DFT results

Q: What does MACE-MPA-0 (machine-learned potential) give for CuZr (space group Pm-3m)?
A: The unit cell volume (Z = 1) is 35.01 Å³.

Task: estimate the LDA result for SnPbSi2O8 (space group P2/m).
Answer: unit-cell volume (Z = 1) 121.1 Å³ and volume per atom 10.09 Å³

Task: estimate the r2SCAN result for BiThPaO6 (space group Imm2).
Answer: volume of the unit cell 252.5 Å³ and number of atoms in the cell 18

Q: What does r2SCAN+rVV10 give for MgB2O4 (space group C2/c)?
A: The cell volume V (Z = 4) is 217.3 Å³ and the volume per atom is 7.760 Å³.

Task: estimate the r2SCAN result for cubic perovskite OsKO3.
Answer: conventional cell volume 58.52 Å³ and number of atoms in the cell 5

Task: estimate the PBE+D3(BJ) result for orthorhombic SiS2 (space group Ibam).
Answer: cell volume V (12 atoms) 285.8 Å³ and volume per atom 23.82 Å³

Task: estimate the LDA result for rhombohedral sulphur (space group R-3).
Answer: cell volume V (hexagonal axes, 18 atoms) 359.7 Å³ and volume per atom 19.98 Å³

Task: estimate the r2SCAN result for Mn3V3Si2 (space group R32).
Answer: cell volume (hexagonal axes) 289.0 Å³ and number of atoms in the cell 24

Task: estimate the PBE+D3(BJ) result for TiHf3S8 (space group P2/m).
Answer: unit cell volume 248.3 Å³ and number of formula units Z 1

Q: What does r2SCAN0 give for Mg2B6O11 (space group C2)?
A: The unit cell volume is 287.7 Å³, the number of formula units Z is 2 and the volume per atom is 7.570 Å³.

Task: estimate the HSE06 result for ZnMgSrN2 (space group I4mm).
Answer: volume of the conventional unit cell (10 atoms) 162.5 Å³

Q: What does Stillinger-Weber (force field) give for wurtzite zinc telluride?
A: The conventional cell volume (Z = 2) is 113.5 Å³.

Task: estimate the PBEsol result for InCrO3 (space group R-3).
Answer: unit-cell volume (hexagonal axes, Z = 6) 332.9 Å³

Q: What does PET-OMat-S (machine-learned potential) give for zinc-blende cadmium(II) selenide (space group F-43m)?
A: The unit cell volume (Z = 4) is 239.2 Å³.

Task: estimate the PET-OMAD-S (machine-learned potential) result for TiNb3Al2C2 (space group P-3m1).
Answer: unit cell volume 226.0 Å³ and number of formula units Z 2

Task: estimate the r2SCAN result for marcasite-type RuAs2 (space group Pnnm).
Answer: cell volume V 101.2 Å³, number of atoms in the cell 6 and volume per atom 16.86 Å³

Q: What does LDA give for ZnAuAgGeTe4 (space group I-4)?
A: The volume of the unit cell is 453.6 Å³ and the number of formula units Z is 2.

Task: estimate the MS2 result for gamma-silver tungsten oxide.
Answer: conventional cell volume 813.7 Å³ and number of atoms in the cell 56

Task: estimate the HSE06 result for Cu2Ni7 (space group P-31m) (remark: doubtful: the cell isn't fully relaxed).
Answer: unit-cell volume 105.7 Å³, number of atoms in the cell 9 and volume per atom 11.74 Å³

Q: What does PBE give for Na5ClBr4 (space group I4/mmm)?
A: The cell volume is 535.0 Å³ and the number of atoms in the cell is 20.

Q: What does r2SCAN give for Ga7B3 (space group P-3)?
A: The volume of the unit cell is 1194 Å³ and the number of formula units Z is 8.

Q: What does PBEsol give for SnCu8Ca4GeAs6 (space group I-42m)?
A: The cell volume is 699.9 Å³ and the number of formula units Z is 2.

Task: estimate the BEEF-vdW result for BaHfP2O8 (space group P-3m1).
Answer: volume of the unit cell 185.9 Å³ and number of atoms in the cell 12

Q: What does PBEsol give for Ca3InTe4 (space group Pm-3m)?
A: The unit-cell volume is 247.1 Å³ and the number of formula units Z is 1.

Q: What does r2SCAN give for AgAuMg2 (space group P4/mmm)?
A: The volume of the unit cell is 70.74 Å³, the number of formula units Z is 1 and the volume per atom is 17.69 Å³.

Q: What does PET-OMAD-S (machine-learned potential) give for PbSi3C3Sn (space group Pm)?
A: The volume of the unit cell is 249.9 Å³, the number of formula units Z is 2 and the volume per atom is 15.62 Å³.

Q: What does PBE give for B2NAs (space group C2/m)?
A: The unit cell volume is 181.2 Å³, the number of formula units Z is 4 and the volume per atom is 11.32 Å³.

Task: estimate the r2SCAN result for Cu8Sm3KSi6As2 (space group P4/mmm).
Answer: volume of the conventional unit cell 343.4 Å³ and number of atoms in the cell 20

Task: estimate the MACE-MPA-0 (machine-learned potential) result for AlAu6Y2 (space group C2/m).
Answer: conventional cell volume (18 atoms) 370.4 Å³

Task: estimate the MACE-MPA-0 (machine-learned potential) result for AuCdTi4 (space group Pmmn).
Answer: unit-cell volume (12 atoms) 211.6 Å³

Task: estimate the r2SCAN result for Cu2Zr3 (space group I4/mmm).
Answer: cell volume 184.6 Å³ and number of atoms in the cell 10

Q: What does LDA give for Pb2SSe (space group R-3m)?
A: The volume of the conventional unit cell (hexagonal axes) is 315.8 Å³ and the number of formula units Z is 3.